{"compound": "TeAsI", "space_group": "P2₁/m", "method": "HSE06+D3", "cell volume [Å³]": 199.4, "number of atoms in the cell": 6, "volume per atom [Å³]": 33.23}
{"compound": "Fe₄Ni₂Ge₅", "space_group": "C2/m", "method": "DFT-PBE", "cell volume (44 atoms) [Å³]": 566.7, "volume per atom [Å³]": 12.88}